We ran DFT-r2SCAN on Ba3Ge6O12N2 in P-3 and found that its conventional cell volume (23 atoms) is 348.0 Å³ and its volume per atom is 15.13 Å³.
When Fe4AlSi3 in P4/mmm is calculated with DFT-r2SCAN, the conventional cell volume (Z = 1) is 83.04 Å³.
We ran DFT-r2SCAN on IrCaO4 in P2/c and found that its cell volume (Z = 2) is 153.6 Å³ and its volume per atom is 12.80 Å³.
When Ag3Cl2F in Cmc2_1 is calculated with DFT-r2SCAN, the volume of the conventional unit cell (24 atoms) is 471.1 Å³ and the volume per atom is 19.63 Å³.
When KF3 in I4_1/amd is calculated with DFT-r2SCAN, the conventional cell volume (Z = 4) is 257.0 Å³.
We ran DFT (LDA) on wurtzite ZnTe in P63mc and found that its volume of the conventional unit cell (4 atoms) is 106.9 Å³.
We ran DFT (LDA) on LaGa6 in Pm-3m and found that its conventional cell volume is 191.6 Å³ and its number of formula units Z is 1.
We ran DFT-r2SCAN on RhCo3Si2 in P2_1/m and found that its unit cell volume (Z = 4) is 269.5 Å³.
When SnCdO3 in P2_1/m is calculated with DFT-PBEsol, the volume of the unit cell (10 atoms) is 150.1 Å³ and the volume per atom is 15.01 Å³.
We ran DFT-PBEsol on Ga2Hf2La in I4/mmm and found that its unit-cell volume is 224.4 Å³, its number of atoms in the cell is 10 and its volume per atom is 22.44 Å³.
When Ag2BeI4 in I-42m is calculated with GFN1-xTB (tight binding), the conventional cell volume (Z = 2) is 494.3 Å³ and the volume per atom is 35.30 Å³.
We ran DFT-PBE on Fe5Co3Pt2 in P4/mmm and found that its conventional cell volume is 126.0 Å³, its number of atoms in the cell is 10 and its volume per atom is 12.60 Å³.
We ran r2SCANh on double perovskite LiBa2ReO6 in Fm-3m and found that its volume of the conventional unit cell (Z = 4) is 532.8 Å³.
When In2GaAlO6 in R3 is calculated with DFT-PBE, the cell volume V (hexagonal axes) is 331.2 Å³ and the number of formula units Z is 3.
When ZnAgSr2 in Amm2 is calculated with PET-OMAD-S (machine-learned potential), the conventional cell volume (Z = 2) is 242.1 Å³ and the volume per atom is 30.27 Å³.
We ran PET-OMat-S (machine-learned potential) on MgCu3O4 in P3m1 and found that its cell volume V is 94.20 Å³, its number of atoms in the cell is 8 and its volume per atom is 11.78 Å³.
We ran r2SCAN+U on InCoCl3 in Pnma and found that its volume of the unit cell is 467.6 Å³ and its number of atoms in the cell is 20.
When AlGa3As3Sb in R3m is calculated with GFN1-xTB (tight binding), the volume of the unit cell (hexagonal axes) is 589.3 Å³ and the number of formula units Z is 3.
We ran DFT-PBEsol on Li2MoOsAl4 in P4/mmm and found that its unit cell volume is 111.8 Å³ and its number of formula units Z is 1.
We ran DFT-r2SCAN on SnAg7 in Fmmm and found that its unit cell volume (32 atoms) is 576.1 Å³.
We ran PET-OMAD-S (machine-learned potential) on InHf2C in R3m and found that its conventional cell volume (hexagonal axes, Z = 3) is 207.2 Å³ and its volume per atom is 17.27 Å³.
When VPb2InO6 in Amm2 is calculated with DFT (LDA), the cell volume V (20 atoms) is 272.6 Å³.
When Al4Mn5Ta in P4/mmm is calculated with DFT-r2SCAN, the conventional cell volume is 144.5 Å³ and the number of formula units Z is 1.
When Sn3GeO8 in Pmmm is calculated with SevenNet-0 (machine-learned potential), the unit cell volume is 142.8 Å³, the number of formula units Z is 1 and the volume per atom is 11.90 Å³.